Simulation summary

monoclinic C₁₅H₁₈N₂O₃ (space group P2₁, No. 4); r2SCAN+rVV10; electrons per atom (filled shells, N 2p): 3.6; band centre from the valence band top (filled shells, N 2p): -6.14 eV
rhombohedral Al₂B₂O₇V (space group R32, No. 155); r2SCAN+U; electrons per atom (filled shells, O 2p): 5.1; band centre from the valence band top (filled shells, O 2p): -5.63 eV
Cr(SO4)2Cl (space group C2/m); r2SCAN+U+rVV10; electrons per atom (filled shells, Cr 3d): 4.0; band centre from the Fermi level (filled shells, Cr 3d): -3.06 eV; electrons per atom (filled shells, S 3p): 1.2; band centre from the Fermi level (filled shells, S 3p): -6.67 eV; electrons per atom (filled shells, Cl 3p): 4.9; band centre from the Fermi level (filled shells, Cl 3p): -1.08 eV
YVO2(SeO3)2 (space group Aem2); DFT (r2SCAN); electrons per atom (filled shells, O 2p): 4.8; band centre from the valence band top (filled shells, O 2p): -3.09 eV
monoclinic K₄MgSn₂Zn (space group C2/m, No. 12); DFT (r2SCAN); electrons per atom (filled shells, K 3p): 6.0; band centre from the valence band top (filled shells, K 3p): -15.28 eV; electrons per atom (filled shells, Zn 3d): 10; band centre from the valence band top (filled shells, Zn 3d): -7.11 eV; electrons per atom (filled shells, Sn 5s): 1.7; band centre from the valence band top (filled shells, Sn 5s): -6.53 eV
C14H28CuN2O12S2 (space group P-1); r2SCAN+rVV10; electrons per atom (filled shells, C 2p): 2.9; band centre from the valence band top (filled shells, C 2p): -4.19 eV; electrons per atom (filled shells, O 2p): 5.0; band centre from the valence band top (filled shells, O 2p): -3.79 eV; electrons per atom (filled shells, S 3p): 1.2; band centre from the valence band top (filled shells, S 3p): -6.45 eV
tetragonal C₂CuTh₂ (space group I4/mmm, No. 139); DFT (r2SCAN); electrons per atom (filled shells, Th 6d): 2.5; electrons per atom (filled shells, Th 5f): 0.5; band centre from the Fermi level (filled shells, Th 5f): -2.03 eV; electrons per atom (filled shells, Cu 3d): 9.5; band centre from the Fermi level (filled shells, Cu 3d): -3.73 eV; electrons per atom (filled shells, C 2p): 3.2
MnAl5 (space group P-62m); DFT (r2SCAN); electrons per atom (filled shells, Mn 3d): 5.9; band centre from the Fermi level (filled shells, Mn 3d): -2.32 eV; electrons per atom (filled shells, Al 3p): 2.2; band centre from the Fermi level (filled shells, Al 3p): -4.42 eV
orthorhombic In₆LaMg₆ (space group Immm, No. 71); DFT (r2SCAN); electrons per atom (filled shells, La 5d): 2.4; band centre from the Fermi level (filled shells, La 5d): -2.05 eV; electrons per atom (filled shells, La 4f): 0.2; band centre from the Fermi level (filled shells, La 4f): -0.96 eV; electrons per atom (filled shells, In 5s): 1.5; band centre from the Fermi level (filled shells, In 5s): -5.41 eV
Sc4CoNi2Pt (space group R-3m); DFT (r2SCAN); electrons per atom (filled shells, Sc 3d): 1.9; band centre from the Fermi level (filled shells, Sc 3d): -2.32 eV; electrons per atom (filled shells, Co 3d): 7.9; band centre from the Fermi level (filled shells, Co 3d): -2.14 eV; electrons per atom (filled shells, Ni 3d): 8.8; band centre from the Fermi level (filled shells, Ni 3d): -2.26 eV
orthorhombic CuRuScZn (space group Pmmm, No. 47); DFT (r2SCAN); electrons per atom (filled shells, Sc 3d): 2.0; band centre from the Fermi level (filled shells, Sc 3d): -2.56 eV; electrons per atom (filled shells, Ru 4d): 7.8; band centre from the Fermi level (filled shells, Ru 4d): -2.13 eV; electrons per atom (filled shells, Cu 3d): 9.7; band centre from the Fermi level (filled shells, Cu 3d): -3.50 eV
tetragonal Pa₂Se₅Sr (space group I4/mcm, No. 140); r2SCAN+rVV10; electrons per atom (filled shells, Pa 6d): 2.6; electrons per atom (filled shells, Pa 5f): 1.8; band centre from the Fermi level (filled shells, Pa 5f): -1.72 eV; electrons per atom (filled shells, Se 4p): 4.5; band centre from the Fermi level (filled shells, Se 4p): -3.52 eV